| Compound | Space group | Method | Result |
|---|---|---|---|
| OsRh₄ intermetallic | C2/m, no. 12 | PBEsol | volume of the conventional unit cell 135.9 Å³; number of atoms in the cell 10 |
| PtGa | P63/mmc | TPSS | volume of the conventional unit cell 67.88 Å³; number of atoms in the cell 4 |
| SrAuSi3 | I4mm | MS2 | volume of the conventional unit cell (10 atoms) 191.0 Å³; volume per atom 19.10 Å³ |
| Hf₅C₄As | Immm, no. 71 | PBEsol | volume of the conventional unit cell 272.3 Å³; number of formula units Z 2 |
| cesium selenide Cs₂Se | Fdd2, no. 43 | PBEsol | volume of the conventional unit cell (Z = 8) 1103 Å³ |
| In2GaP3 | Immm | PET-OMat-S (machine-learned potential) | volume of the conventional unit cell (12 atoms) 238.0 Å³; volume per atom 19.84 Å³ |
| CaHg2Sb2 | I41/amd | r2SCAN | volume of the conventional unit cell 650.4 Å³; number of atoms in the cell 20 |
| MgPt2Al | P4/mmm | LDA | volume of the conventional unit cell (Z = 1) 58.22 Å³; volume per atom 14.55 Å³ |
| AgInTeS | I212121 | PET-OMat-S+D3(BJ) (machine-learned potential) | volume of the conventional unit cell 453.8 Å³; number of atoms in the cell 16 |
| tantalum aluminum boride TaAlB | Cmcm, no. 63 | r2SCAN | volume of the conventional unit cell 149.3 Å³; number of formula units Z 4; volume per atom 12.44 Å³ |
| Lu₂Cl₃I₃ | P-6, no. 174 | PET-MAD-S 1.6 (machine-learned potential) | volume of the conventional unit cell 273.8 Å³; number of atoms in the cell 8 |
| Na₂Si₂O₅ | Ccc2, no. 37 | HSE06 | volume of the conventional unit cell (36 atoms) 497.5 Å³; volume per atom 13.82 Å³ |
| Zr₄TiAg intermetallic | P4/mmm, no. 123 | PET-OMat-S (machine-learned potential) | volume of the conventional unit cell 127.4 Å³; number of formula units Z 1 |
| SiHTe | P6₄, no. 172 | r2SCAN | volume of the conventional unit cell (Z = 6) 582.5 Å³ |
| wurtzite-derived Mg₂SbN₃ | - | PBEsol | volume of the conventional unit cell 325.5 Å³; number of formula units Z 4; volume per atom 13.56 Å³ |
| TaPt₂Se₅Te | Cm, no. 8 | r²SCAN+D3(BJ)-ATM | volume of the conventional unit cell 410.9 Å³; number of atoms in the cell 18 |